Computed values

Within the Bethe-Salpeter equation (on r2SCAN's bands, from HSE06's gap), Ba2InTaO6 [Fm-3m] (gap: HSE06) is found to have a photon energy of the first bright exciton (counted from HSE06's gap) of 5.29 eV.